Calculated properties

At the DFT (PBEsol) level, CoCuTe4 (P21/c) shows a volume of the conventional unit cell (Z = 2) of 257.3 Å³. At the MACE-MPA-0 (machine-learned potential) level, ZnMn2CrO6 (#146) shows a unit-cell volume (hexagonal axes, Z = 3) of 311.1 Å³ and a volume per atom of 10.37 Å³. According to DFT (r2SCAN), Zr3TiN (#221) has a unit cell volume (5 atoms) of 91.45 Å³. At the DFT (PBEsol) level, Mg4La2PtCd (#38) shows a volume of the unit cell (16 atoms) of 388.1 Å³.